Calculated properties

The neutral point defect V_Sc in O4 Sc2 Sr1 (Pnma) (Wyckoff 4c, x = 0.07, y = 0.25, z = 0.39, scandium-rich) was studied in DFT (r2SCAN), where its formation energy before geometry optimization equals 15.00 eV. Within linear response in r²SCAN, Sc5S2 (C2/c) is found to have an electron-phonon coupling parameter λel-ph of 0.54. Within DFT (r2SCAN), As4 Mg3 Ni4 (Immm) is found to have a 400–700 nm absorption cross section per volume of a sphere in water in the small-particle limit of 14 μm²/μm³ and a 700–1350 nm absorption cross section per volume of a sphere in water in the small-particle limit of 7.2 μm²/μm³. a TiN(001)/Pd2Si(11−21) (Fe2P structure) stack was studied in r²SCAN+rVV10, where its ideal work of separation equals 1.86 J/m^2, its effective work of adhesion min(W_sep, 2γ_metal) equals 1.86 J/m^2, its θc equals 88 degrees and its interfacial separation equals 1.95 Å. Within r²SCAN+rVV10, Br4 O2 Os1 Rb2 (I4/mmm) is found to have an energy offset between the first and second valence bands of 0.91 eV. O24 Sm1 Y15 (C2) was studied in DFT (r2SCAN), where its ε_elec from r2SCAN equals 3.77. Within DFT (r2SCAN), Ir1 Sn2 Y2 (C2/m) is found to have a reflectance at 450 nm of 44 %, a reflectance at 550 nm of 46 %, a reflectance at 633 nm of 45 % and a reflectance at 650 nm of 46 %. Mg1 O6 Tb2 Ti1 (P21/c) was studied in DFT (r2SCAN), where its r2SCAN phonon thermal conductivity in the a direction at 300 K from Boltzmann transport theory equals 5.60 W/mK, its b-axis κl at T = 300 K obtained by solving the BTE with the r²SCAN functional equals 5.01 W/mK, its κL,c(300 K) from DFT (r2SCAN) + phonon BTE equals 5.50 W/mK, its phonon mean free path at 50% cumulative lattice thermal conductivity at 300 K (BTE, r2SCAN) equals 67.1 nm, its average lattice thermal conductivity κL at 300 K without isotope scattering (Boltzmann transport equation, r2SCAN) equals 5.33 W/mK and its four-phonon scattering fraction for heat-carrying modes at 300 K from the Boltzmann transport equation with r2SCAN equals 8.5 %. Within DFT (r2SCAN), Ca1 Fe2 Ni3 (P6/mmm) (remark: metallic, and in good metals electrons carry most of the heat) is found to have a ratio of bulk to shear moduli (K/G) of 1.76, a longitudinal wave velocity of 5.94 km s⁻¹, a shear-wave speed cs of 3.38 km s⁻¹, a mean sound velocity vm of 3.76 km s⁻¹, a Debye temperature θD of 462 K and a theoretical minimum κL of 1.2 W/mK. Mo1 S4 W1 (Cmm2) was studied in r²SCAN+SOC (remark: The undoped crystal's own electrons and holes change the coefficient by 10 μV/K or more up to 10¹⁸ per cm³ at 900 K, and the second set's often at heavier doping and lower temperature too. Those values hang on the gap, and on giving electrons and holes the same relaxation time. r2SCAN usually makes a gap too narrow. HSE06 gives these bands a gap of 1.49 eV), where its intrinsic Seebeck coefficient at 600 K with DOS scattering equals 507 μV/K and its intrinsic Seebeck coefficient at 900 K with DOS scattering equals 438 μV/K. Positive charge carriers (holes) in Al2 Ge2 O7 (C2/c) was studied in HSE06+SOC (remark: The holes are so heavy that they may hop rather than move in bands, which the calculation assumes), where its maximum S²σ/τ at 300 K equals 9.3 ×10¹⁰ W/(m K² s). Cr1 Pt1 Rh2 (P4/mmm) was studied in DFT (r2SCAN), where its relative change in magnetic moment per unit volumetric strain, (dM/M)/(dV/V) equals 1.15 and its modulus of hydrostatic compression equals 231 GPa.